According to r²SCAN+rVV10 shifted to the HSE06 gap, AgTe (space group Pnma) has a refractive index n along [100] at λ = 589 nm of 4.16, a refractive index nb at 589 nm of 4.44 and a refractive index along the c axis at 589 nm of 4.10.